According to r²SCAN, VCr$_{2}$Ge$_{2}$ in Pbcm, No. 57 has a unit cell volume (Z = 4) of 299.8 Å³ and a volume per atom of 14.99 Å³. At the MACE-MPA-0 (machine-learned potential) level, Al5P3Sb2 in C2 shows a unit-cell volume (20 atoms) of 475.8 Å³. At the PET-MAD-S 1.6 (machine-learned potential) level, BaAlGeF in P4/nmm, No. 129 shows a unit cell volume of 176.2 Å³ and a number of atoms in the cell of 8. According to PET-OMat-S (machine-learned potential), Hf$_{2}$Zr$_{2}$PtAu$_{3}$ in I4mm, No. 107 has a conventional cell volume of 313.1 Å³ and a number of atoms in the cell of 16. According to PBEsol, Ba$_{2}$Ag$_{3}$Se$_{2}$Te$_{2}$ in I4/mmm, No. 139 has a unit cell volume of 520.5 Å³ and a number of formula units Z of 2. At the r2SCAN+D3(BJ) level, AuHS in Aem2, No. 39 shows a cell volume V of 214.5 Å³ and a number of atoms in the cell of 12. At the r²SCAN level, Lu$_{2}$MgRu in P4/mmm, No. 123 shows a cell volume V of 89.84 Å³, a number of atoms in the cell of 4 and a volume per atom of 22.46 Å³. According to vdW-DF-cx, CuAgCdSnS4 in I-4 has a cell volume of 362.9 Å³ and a number of atoms in the cell of 16. According to SevenNet-0 (machine-learned potential), MoPt$_{2}$Si$_{2}$Ge in Pmc2$_{1}$, No. 26 has a unit cell volume of 185.7 Å³, a number of atoms in the cell of 12 and a volume per atom of 15.48 Å³. At the PBE level, SrScGaO$_{4}$ in I4mm, No. 107 shows a unit cell volume (14 atoms) of 177.6 Å³. According to r2SCAN+U, Ni$_{15}$PdSi$_{8}$O$_{32}$ in C2/m, No. 12 has a conventional cell volume of 1058 Å³ and a number of atoms in the cell of 112. At the PET-OMat-S (machine-learned potential) level, Ag$_{5}$NiSn$_{2}$ in Pm, No. 6 shows a cell volume V of 293.9 Å³ and a number of atoms in the cell of 16. According to PET-OMAD-S (machine-learned potential), InGa$_{3}$AsBi$_{3}$ in Pmm2, No. 25 has a unit cell volume of 245.4 Å³ and a number of formula units Z of 1. According to PBE, B$_{2}$NP in R3m, No. 160 has a cell volume (hexagonal axes, Z = 3) of 106.5 Å³ and a volume per atom of 8.872 Å³. According to r2SCAN+rVV10, CuNi$_{4}$AlP in P4/mmm, No. 123 has a volume of the conventional unit cell of 79.22 Å³ and a number of atoms in the cell of 7. According to PBEsol, MnGaS$_{2}$I in P2/m, No. 10 has a cell volume (Z = 1) of 117.4 Å³ and a volume per atom of 23.48 Å³.